Computed values

- RbTl(BF4)2 (No. 166): DFT-r2SCAN in-plane (ab) hole effective mass 3.6 m0
- Ni2PdCuN (No. 123): DFT-r2SCAN μ_0M_s 0.21 T, spin polarization at E_F -50 %
- P-4m2 InGaAs2(001) [zincblende (100)] covered by P4/mmm FePd(001): r²SCAN+rVV10 shortest nearest-neighbor distance across the interface 2.39 Å, dipole-induced potential shift at the interface 0.912 eV
- K3AgCd2F9 (P-3m1): DFT-r2SCAN electron occupation of the 3p subshell per potassium atom 6.0, normalized first moment of the occupied K 3p projected density of states about E_F -12.58 eV, electron occupation of the 4d subshell per silver atom 9.4, normalized first moment of the occupied Ag 4d projected density of states about E_F -2.83 eV, electron occupation of the 4d subshell per cadmium atom 9.9, normalized first moment of the occupied Cd 4d projected density of states about E_F -6.56 eV
- Hf2TaB6 (No. 191): DFT-r2SCAN Re(ε) at 633 nm -1.3, imaginary part of the dielectric constant at a wavelength of 633 nm 13
- Zr2TeSe (No. 99): DFT-r2SCAN average volume per atom 23.1 Å³ per atom
- DyCu2InO4 (No. 164): r²SCAN shifted to the HSE06 gap (remark: 4f levels left out) computed absorption onset energy minus bandgap 1.18 eV, E_onset (direct absorption, α = 10/μm) 4.65 eV, α at 589 nm (direct transitions only) 0.00 per μm, ideal solar conversion efficiency of a 0.5 micron thick PV cell without phonon-assisted absorption 3.3 %
- Fe4CoPt3 (No. 139): DFT-r2SCAN stiffness matrix element C11 254 GPa, stiffness matrix element C12 166 GPa, stiffness matrix element C13 180 GPa, stiffness matrix element C33 290 GPa, stiffness matrix element C44 84.2 GPa, stiffness matrix element C66 76.6 GPa
- CdTaNi2 (No. 123): DFT-PBEsol B_0 150 GPa
- Sr5Pu5O18 (No. 2): r²SCAN+U avg. Bader vol. (Sr) 16.5 Å³, avg. Bader vol. (Pu) 14.9 Å³, avg. Bader vol. (O) 14.7 Å³
- RbK2CrCl6 (No. 14): r²SCAN+U+rVV10 Curie temperature T_C 0.42 K, T_MF 0.57 K, Curie-Weiss temperature θ_CW 0.57 K, bandwidth of spin-wave excitations 0.22 meV, spin wave stiffness D 0.78 meV Å², exchange stiffness coefficient 0.00 pJ/m
- Cu3GaAl2Se6 (No. 5), Fe_Cu, 2a site, fractional coordinates 0, 0, 0, growth limit where the defect forms most readily: r²SCAN with HSE06 band edges defect formation energy at the valence band maximum (q = +1) -0.31 eV, defect formation energy at the valence band maximum (q = 0) 0.74 eV, defect formation energy at the valence band maximum (q = -1) 3.39 eV
- film of amorphous Ta0.7Ca0.3O2.05 on 1L-WS2: r²SCAN with hybrid band edges (remark: a learned potential made the glass; this method failed its lab check) electron barrier height 1.362 eV, hole barrier height 2.572 eV
- HgCdTe2 (No. 160), calculated at 300 K: r²SCAN+rVV10 phonon thermal conductivity 1.1 W/mK, lattice thermal conductivity κ_l in the absence of isotopic disorder 1.1 W/mK, lattice contribution to the thermal conductivity with 100 nm grains 0.78 W/mK, lattice contribution to the thermal diffusivity 0.94 mm²/s, isochoric heat capacity Cv 1.17 MJ/(m³ K), heat-capacity-weighted mean anharmonic linewidth relative to frequency (%) 5.6
- Y2SiO4Se (Pbcm): DFT-r2SCAN m_h* along b 0.33 m0, effective hole mass along the crystallographic c axis 18 m0, hole effective mass along [100] 26 m0
- CdZnSe2 (No. 160), N_Se, Wyckoff site 3a, x = 0, y = 0, z = 0.62: DFT-HSE06 (0/-1) level relative to the valence band maximum 0.09 eV, (0/-1) level's depth below the conduction band minimum 1.64 eV
- α-Al2O3 (No. 167), C_O–Cu_i complex: DFT-r2SCAN (remark: C_O–Cu_i(+4) may not be converged; the host may rearrange around C_O–Cu_i(+3); a level of C_O–Cu_i may be missing) (+4/+3) level relative to the valence band maximum 1.43 eV
- ScPd6Ag (P4/mmm): DFT-r2SCAN electric field gradient (EFG) V_zz at scandium nuclei -0.43 ×10²¹ V/m², Sc-site field-gradient asymmetry parameter 0.00, absolute value of eQV_zz/h at the scandium nucleus 2.27 MHz, frequency of the uppermost Sc NQR line 0.487 MHz, electric field gradient (EFG) V_zz at silver nuclei 0.37 ×10²¹ V/m², Ag-site field-gradient asymmetry parameter 0.00
- Fm-3m GeTe(100) on I-42d AgAlS2(101): r²SCAN+rVV10 with HSE06 band edges valence-band offset (GeTe minus AgAlS2) 1.78 eV, conduction-band offset (GeTe minus AgAlS2) -1.13 eV
- Hf2Zr2Ti3 (No. 12): DFT-r2SCAN lightness in the CIE L*a*b* color space 81, CIELAB a* 2, CIELAB b* 1, CIELAB chroma C* 2
- Sr3Ca4Sn4 (No. 71): DFT-r2SCAN B_0 32 GPa
- Tl2PuTa3O12 (R-3m): r²SCAN+U net magnetic moment μ 0.00 μ_B/atom
- Pt2AuTe3 (No. 164): DFT-r2SCAN average volume per atom 23.7 Å³ per atom
- P4/nmm BiOF(001) covered by P-1 CaGe2O5(010): r²SCAN+rVV10 work of separation (WoS) 0.729 J/m2, shortest nearest-neighbor distance across the interface 2.29 Å, dipole-induced potential shift at the interface 0.598 eV
- Ta2Rh2Pt (C2/m): DFT-r2SCAN electric field gradient (EFG) V_zz at tantalum nuclei 1.88 ×10²¹ V/m², absolute value of eQV_zz/h at the tantalum nucleus 144 MHz, frequency of the uppermost Ta NQR line 30.3 MHz, electric field gradient (EFG) V_zz at rhodium nuclei -3.26 ×10²¹ V/m², Rh-site field-gradient asymmetry parameter 0.07
- KNH2 (P21/m), (001) surface, ending in 2 H over N, from the bulk band edges: r²SCAN+rVV10 VBM depth below vacuum 4.03 eV
- scheelite-type CaZnF4: DFT-r2SCAN G 18 GPa, Young's modulus E 51 GPa
- Sr3FeSbO7 (No. 107): r²SCAN+U electron occupation of the 3d subshell per iron atom 5.7, Fe 3d-band center vs. VBM (occupied states) -5.51 eV, electron occupation of the 5s subshell per antimony atom 0.6, Sb 5s-band center vs. VBM (occupied states) -9.52 eV, electron occupation of the 5p subshell per antimony atom 1.0, Sb 5p-band center vs. VBM (occupied states) -6.36 eV
- NbCrN/β-Ga2O3(010) interface: DFT-r2SCAN γ_int 0.33 J/m2
- HgZnCr2O8 (No. 164): DFT-r2SCAN nearest-neighbour Cr–O distance 1.58 Å, nearest-neighbour Zn–O distance 2.06 Å, nearest-neighbour Hg–O distance 2.39 Å
- cubic K2SiF6: DFT-r2SCAN nearest-neighbour Si–F distance 1.70 Å, nearest-neighbour K–F distance 2.86 Å
- RbKZn2P2 (No. 164): r²SCAN+rVV10 shifted to the HSE06 gap computed absorption onset energy minus bandgap 0.06 eV, E_onset (direct absorption, α = 10/μm) 2.60 eV, α at 589 nm (direct transitions only) 2.2 per μm, ideal solar conversion efficiency of a 0.5 micron thick PV cell without phonon-assisted absorption 26.2 %